First-principles data

With r2SCAN, we obtain for In8C (indium carbide) (R-3m, #166) a ΔHf of 0.28 eV per atom.
Calculations on Ba2Ni2Si (barium nickel silicide) (R-3m, #166) with r2SCAN+rVV10 yield an unscreened intraband plasma energy of 3.52 eV, an unscreened plasma energy (minimum over polarisation directions) of 1.60 eV, a lowest-energy plasmon of 9.95 eV, a plasmonic FOM (−Re ε/Im ε) at 633 nm of 0.07, a percentage of solar radiation absorbed by an opaque slab of 48 % and a T_lum (film thickness 10 nm) of 38 %.
Calculations on electron carriers in Hf2N2S (Immm, #71) with r2SCAN with spin–orbit coupling yield a Seebeck coefficient at 300 K and a carrier concentration of 1e+18 cm⁻³ of -512 μV/K, a Seebeck coefficient at 300 K and a carrier concentration of 1e+19 cm⁻³ of -317 μV/K, a Seebeck coefficient at 300 K and a carrier concentration of 1e+20 cm⁻³ of -145 μV/K and a Seebeck coefficient at 300 K and a carrier concentration of 1e+21 cm⁻³ of -70 μV/K.
Calculations on the Fe-Ni-Al compound Fe2Ni5Al (I4/mmm, #139) with r2SCAN yield an unscreened plasma frequency of 5.04 eV, an rms Fermi velocity ⟨v_F²⟩^(1/2) of 4.16 ×10⁵ m/s, a product of electrical resistivity ρ and carrier mean free path λ of 9.68 ×10⁻¹⁶ Ω m², a minimum unscreened plasma frequency of 4.64 eV, an ωp,max of 5.23 eV and a ρλ along the most favorable axis of 8.54 ×10⁻¹⁶ Ω m².
With r2SCAN+rVV10, we obtain for the Ge4As2Te7(0001) (R-3m)/LaAlO3(0001) (R-3c) interface a work of separation per unit area of 0.32 J/m², a shortest film–substrate distance of 3.09 Å and an interface dipole of 0.19 eV.
Calculations on w-BAs with HSE06 with spin–orbit coupling yield a 900 K thermoelectric power (TEP) without doping of -207 μV/K.
Calculations on Sr3Ti2ZrO9 (strontium titanium zirconium oxide) (P-3m1, #164) with PBEsol yield a volume of 12.6 Å^3/atom.
Calculations on the (010) face of CrB-type ScGa (Sc-terminated, with Ga beneath) with r2SCAN yield an outward shift δz of outer Sc atoms with respect to mid-slab of -0.12 Å.
Calculations on BaPbSe2 (P63/mmc) with r2SCAN yield a lowest Γ-point phonon frequency excluding acoustic modes (imaginary reported as negative) of 27.35 1/cm.
Calculations on Mn6GePo4 (P4/nmm, #129) with r2SCAN+rVV10 yield a shear modulus G of 16 GPa and a Young's modulus of 40 GPa.
With r2SCAN+U, we obtain for ZnNiVO4 (C2221) a NN V–O separation of 1.84 Å, a NN Zn–O separation of 1.94 Å and a NN Ni–O separation of 2.04 Å.
Calculations on NaTl-type NaIn with HSE06 with spin–orbit coupling yield a 300 K thermoelectric power (TEP) without doping of -14 μV/K, a 600 K thermoelectric power (TEP) without doping of -26 μV/K and a 900 K thermoelectric power (TEP) without doping of -34 μV/K.
With HSE06, we obtain for CdZn3O4 (cadmium zinc oxide) (P-4m2, #115) ([001] axis strained uniaxially by +0.5%) a volume of 12.9 Å^3/atom.
Calculations on antiperovskite Er3TlC with r2SCAN, with independent particles yield an imaginary part of the film's refractive index at 365 nm of 2.74 and a n (film, λ = 365 nm) of 2.54.
Calculations on Na3FeO3 (P21/c) with r2SCAN+U yield a shear modulus G of 33.0 GPa, a Young's modulus of 85.0 GPa, a Poisson's ratio σ of 0.29, a mass density of 3.04 g/cm^3, an inverse volume compressibility of 66.5 GPa and a universal elastic anisotropy index of 0.19.
Calculations on LaYFe2Ge4 (lanthanum yttrium iron germanide) (Pm, #6) with r2SCAN yield a La 5d contribution to N(EF) in states per eV per La atom of 0.39, a La 4f contribution to N(EF) in states per eV per La atom of 0.080, an Y 4d contribution to N(EF) in states per eV per Y atom of 0.39, a Fe 3d contribution to N(EF) in states per eV per Fe atom of 0.64, a Ge 4s contribution to N(EF) in states per eV per Ge atom of 0.034 and a Ge 4p contribution to N(EF) in states per eV per Ge atom of 0.17.
Calculations on BiSn3Se6 (bismuth tin selenide) (P2_1/m, #11) with r2SCAN+rVV10 yield a Bi 6s contribution to N(EF) in states per eV per Bi atom of 0.007, a Bi 6p contribution to N(EF) in states per eV per Bi atom of 0.20, a Sn 5s contribution to N(EF) in states per eV per Sn atom of 0.14, a Sn 5p contribution to N(EF) in states per eV per Sn atom of 0.038 and a Se 4p contribution to N(EF) in states per eV per Se atom of 0.14.
With r2SCAN, we obtain for Sc3As2S (P-3m1, #164) a ΔHf of -1.78 eV per atom.
Calculations on Al4PNSb2 (Amm2, #38) with HSE06 yield a bulk modulus K of 76 GPa.
With r2SCAN, we obtain for Ag2AlBSe4 (I-4, #82) a C16 of 0.3 GPa.
Calculations on MgCu2Se2 (magnesium copper selenide) (P-3m1, #164) with r2SCAN yield a lowest Γ-point phonon frequency excluding acoustic modes (imaginary reported as negative) of 74.03 1/cm.
With HSE06, we obtain for AcCrO4F (C2/m) a calculated direct gap Eg^dir of 4.24 eV, a calculated band gap with SOC of 4.08 eV and a calculated direct gap Eg,dir with spin-orbit coupling included of 4.24 eV.
Calculations on Ti4GeSi3 (P2_1/m, #11) with r2SCAN yield a Drude plasma energy of 2.3 eV, an rms Fermi velocity √⟨v_F²⟩ of 0.36 ×10⁶ m/s, a logarithmic moment ωln of the Eliashberg function of 28 meV, an Allen–Dynes root-mean-square phonon frequency ω2 of 32 meV, a product λ⟨ω²⟩ of electron-phonon coupling strength and mean-square phonon energy of 130 meV² and a median phonon energy weighted by α²F(ω)/ω of 29 meV.
With r2SCAN, we obtain for the Fe-Pt-Ag compound FePt5Ag2 (I4/mmm, #139) a principal EFG component Vzz at the Fe site of -2.44 ×10²¹ V/m², a Fe quadrupolar asymmetry parameter ηQ of 0.00, a principal EFG component Vzz at the Ag site of -1.75 ×10²¹ V/m² and an Ag quadrupolar asymmetry parameter ηQ of 0.00.
Calculations on the (01-11) surface of Ca4Cu2Te3 (P-3m1) with PBEsol yield a γ_surf of 0.61 J/m².
Calculations on Ti2MnPt2CuAl2 (P-4m2, #115) with r2SCAN yield an abs(m_spin) on Mn (SOC) of 3.41 μ_B.
Calculations on CuSnSbS4 (Imma, #74) with r2SCAN yield a mean phonon frequency of 172 1/cm, a Debye temp. (from avg. phonon frequency) of 331 K, a largest gap in the phonon spectrum of 0 1/cm, a zero-point energy of 32.1 meV atom⁻¹ and a constant-volume specific heat (Cv, 298 K) of 0.377 J g⁻¹ K⁻¹.
With r2SCAN+rVV10, we obtain for KSmTe2 (potassium samarium telluride) (R-3m, #166) (T = 300 K) a cubic-to-harmonic force ratio in percent at classical thermal displacements of 23, a four-phonon share of heat-carrying phonon scattering in per cent of 12 and a percentage of lattice thermal conductivity from wave-like tunnelling of 3.
Calculations on Co on Zn's site in ZnInGeAs3 (Cm) (in the growth that favours it most) with r2SCAN+rVV10 with HSE06 band edges yield a charge-state +1 formation energy (EF at the VB maximum) of 1.65 eV, a charge-state 0 formation energy (EF at the VB maximum) of 1.05 eV and a charge-state -1 formation energy (EF at the VB maximum) of 1.67 eV.
Calculations on valence-band holes in Cs2U2O7 (cesium uranium oxide) (C2/m, #12) with HSE06 with spin–orbit coupling yield a Seebeck coefficient at 900 K and a carrier concentration of 1e+18 cm⁻³ of 718 μV/K, a Seebeck coefficient at 900 K and a carrier concentration of 1e+19 cm⁻³ of 520 μV/K, a Seebeck coefficient at 900 K and a carrier concentration of 1e+20 cm⁻³ of 322 μV/K and a Seebeck coefficient at 900 K and a carrier concentration of 1e+21 cm⁻³ of 130 μV/K.
With r2SCAN, we obtain for the La-Ru-Ir-Au compound La6RuIr2Au (R3, #146) an ε″ (interband, 0.5 eV) of 54, an ε″ (interband, 0.75 eV) of 38, an ε″ (interband, 1 eV) of 33, an ε″ (interband, 1.25 eV) of 26, an ε″ (interband, 1.5 eV) of 21 and an ε″ (interband, 2 eV) of 18.
With r2SCAN, we obtain for Cs4Pa3O10 (I4/mmm) a DOS(EF) (with SOC) of 0.25 per eV per atom.